Computed values

* CaLa2Ni (space group Cmcm): r2SCAN meta-GGA Drude plasma energy ħΩ_p 2.71 eV, √⟨v_F²⟩ 3.33 ×10⁵ m/s, ρ·λ 23.4 ×10⁻¹⁶ Ω m², lowest free-carrier plasma energy 2.09 eV, maximum plasma frequency 3.35 eV, product of bulk resistivity and mean free path (ρ0λ) along the optimal axis 15.7 ×10⁻¹⁶ Ω m²
* SrLa₅N₆ (space group C2/m): r2SCAN meta-GGA Drude plasma energy ħΩ_p 2.18 eV, √⟨v_F²⟩ 2.10 ×10⁵ m/s, ρ·λ 23.6 ×10⁻¹⁶ Ω m², lowest free-carrier plasma energy 1.94 eV, maximum plasma frequency 2.43 eV, product of bulk resistivity and mean free path (ρ0λ) along the optimal axis 19.6 ×10⁻¹⁶ Ω m²
* Ta₆WFe₅ (space group Cmmm): r2SCAN meta-GGA Drude plasma energy ħΩ_p 3.61 eV, √⟨v_F²⟩ 3.36 ×10⁵ m/s, ρ·λ 14.2 ×10⁻¹⁶ Ω m², lowest free-carrier plasma energy 3.46 eV, maximum plasma frequency 3.73 eV, product of bulk resistivity and mean free path (ρ0λ) along the optimal axis 13.6 ×10⁻¹⁶ Ω m²
* Ti₃TaNi₁₂ (space group P4/mmm): r2SCAN meta-GGA Drude plasma energy ħΩ_p 2.50 eV, √⟨v_F²⟩ 2.03 ×10⁵ m/s, ρ·λ 18.1 ×10⁻¹⁶ Ω m², lowest free-carrier plasma energy 2.30 eV, maximum plasma frequency 2.60 eV, product of bulk resistivity and mean free path (ρ0λ) along the optimal axis 15.7 ×10⁻¹⁶ Ω m²
* Sc2AgGa3 (space group Pmm2): r2SCAN meta-GGA Drude plasma energy ħΩ_p 4.16 eV, √⟨v_F²⟩ 4.84 ×10⁵ m/s, ρ·λ 14.9 ×10⁻¹⁶ Ω m², lowest free-carrier plasma energy 3.43 eV, maximum plasma frequency 4.97 eV, product of bulk resistivity and mean free path (ρ0λ) along the optimal axis 11.0 ×10⁻¹⁶ Ω m²
* Rb₅PdAuO₂ (space group P4/mmm): r2SCAN+rVV10 Drude plasma energy ħΩ_p 0.71 eV, √⟨v_F²⟩ 1.25 ×10⁵ m/s, ρ·λ 155 ×10⁻¹⁶ Ω m², lowest free-carrier plasma energy 0.36 eV, maximum plasma frequency 0.83 eV, product of bulk resistivity and mean free path (ρ0λ) along the optimal axis 125 ×10⁻¹⁶ Ω m²
* Ca3Pt4Ga4 (space group I-43m): r2SCAN meta-GGA Drude plasma energy ħΩ_p 2.74 eV, √⟨v_F²⟩ 4.61 ×10⁵ m/s, ρ·λ 31.8 ×10⁻¹⁶ Ω m²
* WMnFe₄ (space group F4̄3m): r2SCAN meta-GGA Drude plasma energy ħΩ_p 3.82 eV, √⟨v_F²⟩ 3.42 ×10⁵ m/s, ρ·λ 11.9 ×10⁻¹⁶ Ω m², transport spin polarisation 3 %
* La₂YAu₃ (space group Cmmm): r2SCAN meta-GGA Drude plasma energy ħΩ_p 4.44 eV, √⟨v_F²⟩ 5.20 ×10⁵ m/s, ρ·λ 13.8 ×10⁻¹⁶ Ω m², lowest free-carrier plasma energy 3.89 eV, maximum plasma frequency 4.93 eV, product of bulk resistivity and mean free path (ρ0λ) along the optimal axis 11.9 ×10⁻¹⁶ Ω m²
* EuRhSi₃ (space group I4mm): r2SCAN meta-GGA Drude plasma energy ħΩ_p 3.17 eV, √⟨v_F²⟩ 3.98 ×10⁵ m/s, ρ·λ 20.6 ×10⁻¹⁶ Ω m², lowest free-carrier plasma energy 2.42 eV, maximum plasma frequency 3.49 eV, product of bulk resistivity and mean free path (ρ0λ) along the optimal axis 17.3 ×10⁻¹⁶ Ω m²
* YSc₆Zr (space group P6̄m2): r2SCAN meta-GGA Drude plasma energy ħΩ_p 2.39 eV, √⟨v_F²⟩ 2.28 ×10⁵ m/s, ρ·λ 21.1 ×10⁻¹⁶ Ω m², lowest free-carrier plasma energy 1.66 eV, maximum plasma frequency 3.41 eV, product of bulk resistivity and mean free path (ρ0λ) along the optimal axis 11.2 ×10⁻¹⁶ Ω m²
* Nb₃Fe (space group P2₁/m): r2SCAN meta-GGA Drude plasma energy ħΩ_p 3.65 eV, √⟨v_F²⟩ 3.39 ×10⁵ m/s, ρ·λ 13.2 ×10⁻¹⁶ Ω m², lowest free-carrier plasma energy 2.46 eV, maximum plasma frequency 5.02 eV, product of bulk resistivity and mean free path (ρ0λ) along the optimal axis 7.24 ×10⁻¹⁶ Ω m²
* TiVC (space group I-42d): r2SCAN meta-GGA Drude plasma energy ħΩ_p 2.78 eV, √⟨v_F²⟩ 2.84 ×10⁵ m/s, ρ·λ 18.8 ×10⁻¹⁶ Ω m², lowest free-carrier plasma energy 2.50 eV, maximum plasma frequency 3.25 eV, product of bulk resistivity and mean free path (ρ0λ) along the optimal axis 13.6 ×10⁻¹⁶ Ω m²
* Ho₃Ru₂Ge₃ (space group Cmcm): r2SCAN meta-GGA Drude plasma energy ħΩ_p 2.19 eV, √⟨v_F²⟩ 3.05 ×10⁵ m/s, ρ·λ 33.5 ×10⁻¹⁶ Ω m², lowest free-carrier plasma energy 1.79 eV, maximum plasma frequency 2.79 eV, product of bulk resistivity and mean free path (ρ0λ) along the optimal axis 22.1 ×10⁻¹⁶ Ω m²
* ScTa₄C₅ (space group R3̄m): r2SCAN meta-GGA Drude plasma energy ħΩ_p 5.34 eV, √⟨v_F²⟩ 6.99 ×10⁵ m/s, ρ·λ 12.8 ×10⁻¹⁶ Ω m², lowest free-carrier plasma energy 5.06 eV, maximum plasma frequency 5.48 eV, product of bulk resistivity and mean free path (ρ0λ) along the optimal axis 12.0 ×10⁻¹⁶ Ω m²
* SrLa₂In₆ (space group P6/mmm): r2SCAN meta-GGA Drude plasma energy ħΩ_p 3.97 eV, √⟨v_F²⟩ 5.72 ×10⁵ m/s, ρ·λ 18.8 ×10⁻¹⁶ Ω m², lowest free-carrier plasma energy 3.63 eV, maximum plasma frequency 4.57 eV, product of bulk resistivity and mean free path (ρ0λ) along the optimal axis 13.7 ×10⁻¹⁶ Ω m²
* MoSb2Se (space group P21/c): r2SCAN meta-GGA Drude plasma energy ħΩ_p 1.39 eV, √⟨v_F²⟩ 2.85 ×10⁵ m/s, ρ·λ 81.8 ×10⁻¹⁶ Ω m², lowest free-carrier plasma energy 0.63 eV, maximum plasma frequency 2.01 eV, product of bulk resistivity and mean free path (ρ0λ) along the optimal axis 41.1 ×10⁻¹⁶ Ω m²
* La₃PdGa₃Ge₂ (space group P6̄2m): r2SCAN meta-GGA Drude plasma energy ħΩ_p 2.89 eV, √⟨v_F²⟩ 4.31 ×10⁵ m/s, ρ·λ 26.7 ×10⁻¹⁶ Ω m², lowest free-carrier plasma energy 2.78 eV, maximum plasma frequency 3.09 eV, product of bulk resistivity and mean free path (ρ0λ) along the optimal axis 21.3 ×10⁻¹⁶ Ω m²
* Ag₃(PO₄)₂ (space group P1̄): r2SCAN meta-GGA Drude plasma energy ħΩ_p 0.29 eV, √⟨v_F²⟩ 0.88 ×10⁵ m/s, ρ·λ 581 ×10⁻¹⁶ Ω m², lowest free-carrier plasma energy 0.17 eV, maximum plasma frequency 0.41 eV, product of bulk resistivity and mean free path (ρ0λ) along the optimal axis 324 ×10⁻¹⁶ Ω m²
* YPd₄As₂ (space group Cmmm): r2SCAN meta-GGA Drude plasma energy ħΩ_p 4.48 eV, √⟨v_F²⟩ 5.95 ×10⁵ m/s, ρ·λ 15.4 ×10⁻¹⁶ Ω m², lowest free-carrier plasma energy 4.41 eV, maximum plasma frequency 4.63 eV, product of bulk resistivity and mean free path (ρ0λ) along the optimal axis 13.9 ×10⁻¹⁶ Ω m²
* TiW₃ (space group P4/mmm): r2SCAN meta-GGA Drude plasma energy ħΩ_p 7.12 eV, √⟨v_F²⟩ 6.03 ×10⁵ m/s, ρ·λ 6.46 ×10⁻¹⁶ Ω m², lowest free-carrier plasma energy 7.10 eV, maximum plasma frequency 7.16 eV, product of bulk resistivity and mean free path (ρ0λ) along the optimal axis 6.31 ×10⁻¹⁶ Ω m²
* Sc₃Ni₈Cu (space group R3m): r2SCAN meta-GGA Drude plasma energy ħΩ_p 3.35 eV, √⟨v_F²⟩ 2.76 ×10⁵ m/s, ρ·λ 12.6 ×10⁻¹⁶ Ω m², lowest free-carrier plasma energy 3.27 eV, maximum plasma frequency 3.38 eV, product of bulk resistivity and mean free path (ρ0λ) along the optimal axis 12.4 ×10⁻¹⁶ Ω m²
* Ti₃NiPt₂GaAl₂ (space group Amm2): r2SCAN meta-GGA Drude plasma energy ħΩ_p 2.69 eV, √⟨v_F²⟩ 4.07 ×10⁵ m/s, ρ·λ 31.8 ×10⁻¹⁶ Ω m², lowest free-carrier plasma energy 0.87 eV, maximum plasma frequency 4.48 eV, product of bulk resistivity and mean free path (ρ0λ) along the optimal axis 12.1 ×10⁻¹⁶ Ω m²
* Rh₃IrIn₄ (space group P4/mmm): r2SCAN meta-GGA Drude plasma energy ħΩ_p 5.29 eV, √⟨v_F²⟩ 8.06 ×10⁵ m/s, ρ·λ 15.2 ×10⁻¹⁶ Ω m², lowest free-carrier plasma energy 4.74 eV, maximum plasma frequency 6.24 eV, product of bulk resistivity and mean free path (ρ0λ) along the optimal axis 9.93 ×10⁻¹⁶ Ω m²